Task: estimate the r²SCAN+rVV10 result for monoclinic C10H18CaCl2F2N2O4 (space group P2_1, No. 4).
Answer: V_zz(Ca) 1.42 ×10²¹ V/m², asymmetry parameter η of the Ca EFG tensor 0.99, magnitude of the Ca quadrupole coupling constant 1.40 MHz and highest Ca NQR frequency 0.268 MHz